{"formula": "MnFe3 intermetallic", "sg": "C2/m", "xc": "DFT-LDA", "cell volume [Å³]": 77.90, "number of formula units Z": 2}
{"formula": "MgPdBN", "sg": "P4/nmm", "xc": "r2SCAN meta-GGA", "volume of the unit cell [Å³]": 96.30, "number of atoms in the cell": 8, "volume per atom [Å³]": 12.04}
{"formula": "W", "sg": "Im-3m", "xc": "LAK", "cell volume (2 atoms) [Å³]": 32.97, "volume per atom [Å³]": 16.48}
{"formula": "tungsten titanium silicide (WTiSi2)", "sg": "P21/m", "xc": "optB88-vdW", "unit cell volume (Z = 2) [Å³]": 117.4}